Calculated properties

At the PBEsol+D3 level, S1 Se2 Zn3 (I-4m2, tetragonal) (+0.8% biaxial strain in the (001) plane) shows a calculated smallest direct gap of 1.561 eV.

According to HSE06, ordered Ge0.125Si0.875 (R-3m, rhombohedral) (+1.6% biaxial strain in the (0001) plane) has a calculated band gap of 0.00 eV.